With r2SCAN, we obtain for MnTaP (P2$_{1}$/m, No. 11) a magnetic moment of 0.62 μB/formula unit.

With r²SCAN+D4, we obtain for Nb$_{2}$SbS$_{10}$ (P2$_{1}$2$_{1}$2, No. 18) a magnetic moment of 0.00 μB/formula unit.

Calculations on Co$_{3}$YB$_{2}$ (P6/mmm, No. 191) with r2SCAN yield a magnetic moment of 0.00 μB/formula unit.

With HSE06, we obtain for pyrochlore Ta$_{2}$Pb$_{2}$O$_{7}$ (Fd$\bar{3}$m, No. 227) a magnetic moment of 0.00 μB/formula unit.

With r2SCAN, we obtain for ThTe (P6$_{3}$/mmc, No. 194) a magnetic moment of 0.00 μB/formula unit.

With r2SCAN, we obtain for ZnSc$_{2}$Ge (Amm2, No. 38) a magnetic moment of 0.67 μB/formula unit.

With r²SCAN+U, we obtain for zircon VScO$_{4}$ a magnetic moment of 0.00 μB/formula unit.

Calculations on NiMg$_{4}$STe$_{4}$ (I$\bar{4}$, No. 82) with mBEEF (remark: another spin order may be lower) yield a magnetic moment of 2.0 μB/formula unit.